Calculated properties

When ordered Mg0.25Cd0.75Se [P-43m, No. 215] is calculated with PBEsol, the highest zone-centre vibration of the computed cell is 274.6 cm⁻¹ and the energy of mixing from MgSe and CdSe in the F-43m structure is 1.918 meV/atom.